When C15H17AgN2O2S (space group P-1) is calculated with r2SCAN+rVV10, the mean atoms-in-molecules (AIM) basin volume for Ag is 26.2 Å³, the mean atoms-in-molecules (AIM) basin volume for C is 10.0 Å³, the mean atoms-in-molecules (AIM) basin volume for O is 17.0 Å³, the mean atoms-in-molecules (AIM) basin volume for N is 12.6 Å³, the mean atoms-in-molecules (AIM) basin volume for H is 6.5 Å³ and the mean atoms-in-molecules (AIM) basin volume for S is 5.6 Å³.

We ran r2SCAN on Au2Pd3Y (space group Cmmm) and found that its elastic stiffness C44 is 58.8 GPa, its elastic stiffness C55 is 66.0 GPa and its elastic stiffness C66 is 64.2 GPa.

When BiLa4O4I (space group P4/mmm) is calculated with HSE06, the ΔE_f is -2.93 eV atom⁻¹.

We ran r2SCAN on Co7Er2B3 (space group P6/mmm) and found that its d_NN(Co–B) is 2.04 Å, its shortest Co–Co distance is 2.41 Å and its d_NN(Er–Co) is 2.86 Å.

We ran r2SCAN with HSE06 band edges on the HfSiO4–largely disordered AuTi interface, with 7 interfacial O atoms per nm² (remark: a learned potential made the glass; doubtful) and found that its p-type Schottky barrier height is 4.167 eV.

We ran r2SCAN+rVV10 on C5H8Cu2N4 (space group Pna21) and found that its conduction-band effective mass along c is 0.86 m_0, its electron mass parallel to the b-axis is 0.98 m_0 and its effective electron mass in the a direction is 1.2 m_0.

When BaMn3P3O12 (space group Imma) (at T = 600 K) is calculated with r2SCAN+U, the phonon frequency below which 50% of the heat is carried for a grain size of 100 nm is 65 cm⁻¹ and the phonon frequency below which 90% of the heat is carried for a grain size of 100 nm is 353 cm⁻¹.

We ran r2SCAN on InAuLa (space group P-62m) and found that its plasma frequency along the a axis is 2.1 eV and its c-axis plasma frequency is 3.7 eV.

When NbRhBa2O6 (space group Fm-3m) is calculated with r2SCAN, the mean Bader charge on barium atoms is 1.59 e, the mean Bader charge on rhodium atoms is 1.43 e, the mean Bader charge on niobium atoms is 2.76 e and the mean Bader charge on oxygen atoms is -1.23 e.

We ran r2SCAN on Co3HfSc2 (space group P-3m1) and found that its mean Bader charge on scandium atoms is 1.46 e, its mean Bader charge on hafnium atoms is 1.29 e and its mean Bader charge on cobalt atoms is -1.40 e.

We ran r2SCAN+rVV10 on AgH4Te (space group C2/m) and found that its E_above_hull is 68 meV/atom, its cohesive energy E_c is 2.46 eV atom⁻¹, its volumetric mass density is 4.24 g/cm3 and its DFT+SOC formation energy is 0.046 eV atom⁻¹.

We ran r2SCAN+SOC on Ag4Au4Ge (space group I4/mmm) and found that its electronic DOS in a window of about ±0.2 eV centered on the Fermi energy is 0.289 states/eV per atom.